Task: estimate the r2SCAN with spin–orbit coupling result for NbNi4Pd (F-43m).
Answer: spin magnetization μ₀M 0.13 T

Q: What does DD-RSH-CAM give for V_Se in Ag2CdSiSe2S2 (C2, monoclinic)?
A: The E(2+/0) - E_VBM is 0.97 eV and the E_CBM - E(2+/0) is 1.18 eV.

Q: What does r2SCAN+rVV10 give for Ba2PtSe (R-3m) (at 600 K)?
A: The lattice thermal conductivity along the a axis is 1.4 W/(m·K), the LTC along the b-axis is 1.4 W/(m·K) and the c-axis lattice thermal conductivity is 1.4 W/(m·K).

Task: estimate the G₀W₀@r2SCAN (with r2SCAN's spin-orbit coupling added) result for hexagonal ZnTe (P63mc, hexagonal).
Answer: calculated G0W0+SOC direct band gap 2.34 eV and calculated ΔEg (direct minus fundamental, SOC-corrected G0W0) 0.00 eV

Task: estimate the HSE06 hybrid DFT result for HfTi2AlN (Cmcm).
Answer: E_form -1.1 eV/atom

Task: estimate the r2SCAN with HSE06 band edges result for Al on Ti's site in Ag2Ti4O9 (C2/m) (site 4i at 0.3 0 0.61) (remark: further charges may be stable).
Answer: E(0/−) - E_VBM 0.78 eV and E_CBM - E(0/−) 2.39 eV

Task: estimate the MS0 result for Sc5MnPd4 (P4/mmm, tetragonal).
Answer: electronic DOS in a window of about ±0.2 eV centered on the Fermi energy 0.702 states/eV per atom, spin polarisation of the electronic states near the Fermi level -15.76 % and maximum spin magnetic moment on a single atom 3.783 Bohr magnetons

Q: What does r2SCAN+rVV10 give for SrAu2GeS2Se2 (C2)?
A: The me* is 0.31 m₀.

Task: estimate the TM result for Ti3Ni2Al (P4/mmm, tetragonal) (remark: doubtful: it includes the strain energy of another functional's geometry).
Answer: E_form -0.3 eV/atom

Task: estimate the vdW-DF-cx result for MoTlOF2 (P4/mmm, tetragonal).
Answer: electronic DOS in a window of about ±0.2 eV centered on the Fermi energy 0.557 states/eV per atom

Task: estimate the r2SCAN meta-GGA result for NbV6Mo3 (P21/m).
Answer: average QTAIM atomic volume of Nb 17.7 Å^3, average QTAIM atomic volume of V 11.9 Å^3 and average QTAIM atomic volume of Mo 18.4 Å^3

Q: What does r2SCAN shifted to the HSE06 gap give for CsNbV2O8 (P21/m, monoclinic)?
A: The static refractive index n(0) is 2.01, the high-frequency dielectric constant is 4.03, the n at 589 nm is 2.08, the birefringence Δn at long wavelengths is 0.052, the refractive-index anisotropy at 589 nm is 0.054 and the reciprocal dispersive power is 18.

Task: estimate the r2SCAN meta-GGA result for Ti4Ir2Pt3 (C2/m, monoclinic).
Answer: μ_0M_s 0.12 T and spin polarization at the Fermi level 27 %

Q: What does r2SCAN meta-GGA give for AcMgIO6 (P312, trigonal)?
A: The energy above the convex hull is 0.0 meV per atom, the energy of cohesion is 4.65 eV/atom, the D_calc is 6.17 g/cm³ and the spin-orbit-corrected formation energy per atom is -2.027 eV/atom.

Q: What does HSE06 hybrid DFT give for BaIrF6 (R-3, rhombohedral)?
A: The calculated bandgap energy is 2.1 eV.

Q: What does r2SCAN meta-GGA give for Ta3Ru4Zn (P4/mmm, tetragonal)?
A: The 11 component of the elastic stiffness tensor in Voigt notation is 420 GPa, the 12 component of the elastic stiffness tensor in Voigt notation is 161 GPa, the 13 component of the elastic stiffness tensor in Voigt notation is 194 GPa, the 33 component of the elastic stiffness tensor in Voigt notation is 403 GPa, the 44 component of the elastic stiffness tensor in Voigt notation is 125 GPa and the 66 component of the elastic stiffness tensor in Voigt notation is 83.3 GPa.